Computed values

Task: estimate the r2SCAN result for trigonal TiSiC$_2$ [P3m1, No. 156].
Answer: unit cell volume (Z = 4) 187.4 Å³

Q: What does PBE give for tetragonal Pb$_4$SnTe$_5$ [I4/mmm, No. 139]?
A: The unit cell volume (Z = 2) is 696.8 Å³.

Q: What does PBE give for Hf2MoMnAl2 [Amm2]?
A: The unit cell volume is 402.5 Å³ and the number of formula units Z is 4.

Q: What does r²SCAN+D4 give for BiI3 [Pnma]?
A: The unit cell volume is 708.0 Å³ and the number of atoms in the cell is 16.

Task: estimate the PBE result for monoclinic GeSi$_3$O$_8$ [C2, No. 5].
Answer: unit cell volume 367.7 Å³ and number of formula units Z 2

Q: What does HSE06 give for monoclinic Mg$_4$SiS$_6$ [Cc, No. 9]?
A: The unit cell volume (Z = 4) is 952.2 Å³.

Task: estimate the r2SCAN result for cubic cadmium monoxide [F$\bar{4}$3m, No. 216].
Answer: unit cell volume (8 atoms) 132.2 Å³

Task: estimate the PET-OMATPES (a learned potential that was trained on r²SCAN), at its own relaxed structure and not DFT's result for tetragonal barium dicarbide.
Answer: unit cell volume 138.1 Å³ and number of atoms in the cell 6